In the lab, SiO2 (amorphous) shows an electronic permittivity of 2.1. In the lab, SiO2 (amorphous, fused silica glass) shows a refractive index of 1.458 (at 589 nm). In the lab, SiO2 (phase not stated) shows a size of the birefringence of 0.009. With HSE06 hybrid DFT, we obtain for silica (Cmc2₁, #36) an ε_inf of 1.95, a refraction index of 1.40, a Δn of 0.014, a reflectance R (hν < E_g) of 0.027 and an electronic dipole polarizability of 2.95 Å³ per formula unit.
With r2SCAN meta-GGA, we obtain for terbium(III) selenide (Pnma, #62) an ε_inf of 8.55, an ionic permittivity of 9.68, a refraction index of 2.92, a Δn of 0.102, a reflectance R (hν < E_g) of 0.240 and an electronic dipole polarizability of 21.1 Å³ per formula unit.
Calculations on CaFe₃O(PO₄)₃ (P2₁/m, #11) with r2SCAN+U and HSE06 yield an ε_inf of 3.38, an ionic permittivity of 6.85, a refraction index of 1.84, a Δn of 0.050, a reflectance R (hν < E_g) of 0.087 and an electronic dipole polarizability of 25.3 Å³ per formula unit.
With HSE06 hybrid DFT, we obtain for sodium hexafluorostannate (P4₂/mnm, #136) an ε_inf of 1.86, a refraction index of 1.36, a Δn of 0.010, a reflectance R (hν < E_g) of 0.024 and an electronic dipole polarizability of 6.80 Å³ per formula unit.
With HSE06 hybrid DFT, we obtain for YSi₃N₅ (P2₁2₁2₁, #19) an ε_inf of 4.64, a refraction index of 2.15, a Δn of 0.011, a reflectance R (hν < E_g) of 0.134 and an electronic dipole polarizability of 13.3 Å³ per formula unit.
With HSE06 hybrid DFT, we obtain for MgWTe3O12 (P2) an ε_inf of 4.14, a refraction index of 2.04, a Δn of 0.322, a reflectance R (hν < E_g) of 0.116 and an electronic dipole polarizability of 28.2 Å³ per formula unit.
With HSE06 hybrid DFT, we obtain for BaDyFe₄O₇ (P1, #1) an ε_inf of 4.39, a refraction index of 2.09, a Δn of 0.129, a reflectance R (hν < E_g) of 0.125 and an electronic dipole polarizability of 22.8 Å³ per formula unit.
Calculations on OsOCl₂ (Immm, #71) with r2SCAN+rVV10 shifted to the HSE06 gap yield an ε_inf of 14.4, a long-wavelength refractive-index anisotropy of 3.602, an optical anisotropy Δn (589 nm) of 4.348, a threshold energy for direct absorption of 1 per micrometer of 1.89 eV and a theoretical E_onset − E_g of 0.05 eV.